{"formula": "vacancy-ordered double perovskite rubidium hexabromotitanate(IV)", "xc": "r²SCAN+rVV10", "volume of the unit cell (36 atoms) [Å³]": 1122}
{"formula": "Mg30CdZnO32", "sg": "P4/mmm", "xc": "HSE06", "unit cell volume [Å³]": 603.5, "number of atoms in the cell": 64}
{"formula": "Cs2CaH2Cl2", "sg": "I4/mmm", "xc": "HSE06", "unit cell volume (14 atoms) [Å³]": 407.4, "volume per atom [Å³]": 29.10}
{"formula": "calcium magnesium oxide (CaMgO2)", "sg": "#59", "xc": "r2SCAN", "unit cell volume [Å³]": 92.64, "number of formula units Z": 2}
{"formula": "CB4Cl6O", "sg": "R3m", "xc": "HSE06+D3", "volume of the conventional unit cell (hexagonal axes, Z = 3) [Å³]": 829.6}
{"formula": "ordered Nb0.5Ta0.5Mo", "sg": "#225", "xc": "r2SCAN", "volume of the unit cell (16 atoms) [Å³]": 266.5}
{"formula": "TaCu6Al5", "sg": "#65", "xc": "r2SCAN", "unit-cell volume [Å³]": 320.9, "number of atoms in the cell": 24}
{"formula": "trigonal Se", "sg": "P3221", "xc": "PET-OMat-S (machine-learned potential)", "volume of the conventional unit cell [Å³]": 89.43, "number of atoms in the cell": 3}
{"formula": "BaAgGa6", "sg": "#123", "xc": "r2SCAN", "cell volume (8 atoms) [Å³]": 168.7, "volume per atom [Å³]": 21.08}
{"formula": "HfPt3Si4", "sg": "Pm", "xc": "PBEsol", "conventional cell volume [Å³]": 128.4, "number of atoms in the cell": 8}
{"formula": "Ca2ZnSnN", "sg": "#123", "xc": "MACE-MPA-0 (machine-learned potential)", "volume of the conventional unit cell [Å³]": 105.0, "number of formula units Z": 1}
{"formula": "Na3Mn2SbO6", "sg": "#12", "xc": "r²SCAN+U", "unit cell volume (24 atoms) [Å³]": 280.8}
{"formula": "Cs4Au2SbP", "sg": "#38", "xc": "LAK", "unit cell volume [Å³]": 651.9, "number of atoms in the cell": 16}
{"formula": "Zr6SnBi2", "sg": "#189", "xc": "mBEEF", "cell volume (Z = 1) [Å³]": 209.6}
{"formula": "Cu2ZnSnS2Se2", "sg": "#42", "xc": "HSE06", "conventional cell volume [Å³]": 696.5, "number of formula units Z": 4}
{"formula": "Ta3Nb3CN5", "sg": "#6", "xc": "PBE", "conventional cell volume [Å³]": 139.8, "number of atoms in the cell": 12}